Q: What does r2SCAN meta-GGA give for BaPt₂GeBi [P2₁/m]?
A: The stiffness coefficient c11 is 114 GPa, the stiffness coefficient c12 is 79.4 GPa, the stiffness coefficient c13 is 66.3 GPa, the stiffness coefficient c22 is 132 GPa, the stiffness coefficient c23 is 76.4 GPa and the stiffness coefficient c33 is 116 GPa.

Q: What does PBE0 give for La₄FeSb₂Se₁₀ [Pbcm]?
A: The calculated bandgap is 2.49 eV.

Task: estimate the r²SCAN+rVV10 shifted to the HSE06 gap result for Na₃HoBr₆ [R3].
Answer: n⊥c (λ = 589 nm) 1.78 and n (E ∥ c, λ = 589 nm) 1.79

Task: estimate the r2SCAN meta-GGA result for Mg4CuIn [C2/c].
Answer: interband ε2 at 0.5 eV 138, interband ε2 at 0.75 eV 79, interband ε2 at 1 eV 62, interband ε2 at 1.25 eV 43, interband ε2 at 1.5 eV 36 and interband ε2 at 2 eV 20